r2SCAN+U predicts that LaO4SrV (space group I4mm, #107) has a minimum vanadium–oxygen bond distance d_min of 1.93 Å, a minimum lanthanum–oxygen bond distance d_min of 2.31 Å and a minimum strontium–oxygen bond distance d_min of 2.43 Å.
r²SCAN predicts that Ag3MgSn2 (space group Cmcm, #63) has a shortest Ag–Ag bond length of 2.82 Å, a minimum magnesium–silver bond distance d_min of 2.84 Å and a minimum silver–tin bond distance d_min of 2.90 Å.
r2SCAN+U+rVV10 gives Br2F4Rb2W (space group I4/mmm, #139) a minimum tungsten–fluorine bond distance d_min of 1.95 Å, a minimum tungsten–bromine bond distance d_min of 2.58 Å and a minimum rubidium–fluorine bond distance d_min of 3.30 Å.
r²SCAN gives Sr2Pd2Ge (space group Fdd2) a minimum palladium–germanium bond distance d_min of 2.55 Å and a minimum strontium–palladium bond distance d_min of 3.15 Å.
r2SCAN+rVV10 gives C18H20B2F6MnN12Sb (space group P-1) a minimum carbon–hydrogen bond distance d_min of 1.08 Å, a minimum boron–hydrogen bond distance d_min of 1.20 Å, a minimum carbon–nitrogen bond distance d_min of 1.34 Å, a minimum antimony–fluorine bond distance d_min of 1.89 Å and a minimum manganese–nitrogen bond distance d_min of 1.97 Å.
r²SCAN predicts that Zr2Ta3Mo (space group R-3m) has a minimum tantalum–molybdenum bond distance d_min of 2.68 Å and a minimum zirconium–tantalum bond distance d_min of 3.12 Å.
r2SCAN+U+rVV10 predicts that Br6MoRbTl2 (space group P21/c, #14) has a minimum molybdenum–bromine bond distance d_min of 2.62 Å, a minimum thallium–bromine bond distance d_min of 3.21 Å and a minimum rubidium–bromine bond distance d_min of 3.31 Å.
r²SCAN predicts that Tl2NpTa3O12 (space group R-3m) has a minimum tantalum–oxygen bond distance d_min of 1.96 Å, a minimum neptunium–oxygen bond distance d_min of 2.01 Å and a minimum thallium–oxygen bond distance d_min of 3.00 Å.
r2SCAN+rVV10 predicts that K2Ce2PuS6 (space group C2/m) has a minimum plutonium–sulfur bond distance d_min of 2.77 Å, a minimum cerium–sulfur bond distance d_min of 2.78 Å and a minimum potassium–sulfur bond distance d_min of 3.22 Å.
r²SCAN predicts that Ag4HfSc (space group P4/mmm, #123) has a shortest Ag–Ag bond length of 2.88 Å, a minimum hafnium–silver bond distance d_min of 2.91 Å and a minimum scandium–silver bond distance d_min of 2.91 Å.
r²SCAN gives Mg4CuGa5 (space group I4) a minimum copper–gallium bond distance d_min of 2.37 Å and a minimum magnesium–copper bond distance d_min of 2.73 Å.
r²SCAN gives Ti6Fe5Ir (space group Cmmm) a minimum titanium–iron bond distance d_min of 2.55 Å and a minimum titanium–iridium bond distance d_min of 2.62 Å.
r²SCAN predicts that AsO2 (space group C2/c, #15) has a minimum arsenic–oxygen bond distance d_min of 1.81 Å.
r²SCAN gives Ga2PtSr (space group Cmcm, #63) a minimum platinum–gallium bond distance d_min of 2.58 Å and a minimum strontium–platinum bond distance d_min of 3.09 Å.
r²SCAN gives FeCo2Ir9 (space group P4/mmm) a minimum cobalt–iridium bond distance d_min of 2.67 Å, a shortest Ir–Ir bond length of 2.67 Å and a minimum iron–iridium bond distance d_min of 2.69 Å.
r2SCAN+rVV10 predicts that C9H16BF4FeN5O3 (space group Cc, #9) has a minimum carbon–hydrogen bond distance d_min of 1.08 Å, a minimum oxygen–nitrogen bond distance d_min of 1.14 Å, a minimum carbon–nitrogen bond distance d_min of 1.35 Å, a minimum boron–fluorine bond distance d_min of 1.40 Å and a minimum iron–nitrogen bond distance d_min of 1.66 Å.
r²SCAN gives Ag5O4PTe (space group P4/nmm, #129) a minimum phosphorus–oxygen bond distance d_min of 1.55 Å, a minimum silver–oxygen bond distance d_min of 2.37 Å and a minimum silver–tellurium bond distance d_min of 2.70 Å.
r2SCAN+rVV10 gives BaF12P2 (space group P-4m2, #115) a minimum phosphorus–fluorine bond distance d_min of 1.56 Å and a minimum barium–fluorine bond distance d_min of 2.77 Å.
r2SCAN+rVV10 predicts that AuBa6N (space group P-31m, #162) has a minimum barium–nitrogen bond distance d_min of 2.79 Å and a minimum barium–gold bond distance d_min of 3.17 Å.
r²SCAN predicts that MgSmTl (space group P-62m, #189) has a minimum magnesium–thallium bond distance d_min of 2.95 Å and a minimum samarium–thallium bond distance d_min of 3.26 Å.
r²SCAN predicts that La2Pd3AgSn4 (space group P-4m2) has a minimum palladium–tin bond distance d_min of 2.62 Å, a minimum silver–tin bond distance d_min of 2.72 Å and a minimum lanthanum–tin bond distance d_min of 3.47 Å.
r²SCAN predicts that La2MoO6 (space group I-42m, #121) has a minimum molybdenum–oxygen bond distance d_min of 1.76 Å and a minimum lanthanum–oxygen bond distance d_min of 2.43 Å.
r2SCAN+U predicts that Br6KPu (space group R-3, #148) has a minimum plutonium–bromine bond distance d_min of 2.69 Å and a minimum potassium–bromine bond distance d_min of 3.35 Å.
r2SCAN+rVV10 gives Ca2CoSi (space group Fmm2) a minimum cobalt–silicon bond distance d_min of 2.27 Å and a minimum calcium–silicon bond distance d_min of 3.00 Å.
r2SCAN+rVV10 predicts that La2O13Te5 (space group P-1, #2) has a minimum tellurium–oxygen bond distance d_min of 1.86 Å and a minimum lanthanum–oxygen bond distance d_min of 2.34 Å.
r2SCAN+rVV10 predicts that Br4Cs5I (space group Immm, #71) has a minimum cesium–bromine bond distance d_min of 3.59 Å and a minimum cesium–iodine bond distance d_min of 3.67 Å.
r²SCAN predicts that La3Si4Y3 (space group Amm2, #38) has a shortest Si–Si bond length of 2.42 Å, a minimum yttrium–silicon bond distance d_min of 3.04 Å and a minimum lanthanum–silicon bond distance d_min of 3.05 Å.
r²SCAN predicts that HfMgZr2 (space group P4/mmm, #123) has a minimum hafnium–zirconium bond distance d_min of 3.14 Å and a shortest Mg–Mg bond length of 3.14 Å.
r2SCAN+rVV10 gives Br6KPu2 (space group P-31m, #162) a minimum plutonium–bromine bond distance d_min of 2.94 Å and a minimum potassium–bromine bond distance d_min of 3.24 Å.
r²SCAN predicts that BiPd2Sb (space group P-6m2, #187) has a shortest Pd–Pd bond length of 2.78 Å, a minimum palladium–antimony bond distance d_min of 2.79 Å and a minimum palladium–bismuth bond distance d_min of 2.83 Å.
r²SCAN predicts that Al3CaCu2 (space group P6/mmm, #191) has a minimum copper–aluminum bond distance d_min of 2.55 Å and a minimum calcium–copper bond distance d_min of 3.11 Å.
r²SCAN predicts that N12Rb2Zn (space group Pca21, #29) has a shortest N–N bond length of 1.15 Å, a minimum zinc–nitrogen bond distance d_min of 1.98 Å and a minimum rubidium–nitrogen bond distance d_min of 3.00 Å.